Calculated properties

compound, space group, system, theory, remark, result
SnGe3Si6, I-4m2, "-3% uniaxial strain along [110], other dimensions held", DFT-r2SCAN, -, calculated band gap 0.3 eV
MgMn5Te6, P3m1, -, SevenNet-0 (machine-learned potential), -, bulk modulus K 34 GPa
Cs4Sr(SH)3(SeH)3, R3c, -, DFT-HSE06, -, calculated minimum direct band gap 4.08 eV; theoretical density 3.11 g/cm^3
cubic BaCa₂Mg, No. 225, -, DFT-HSE06, doubtful, average electron speed at the Fermi level 4.137 10⁵ m/s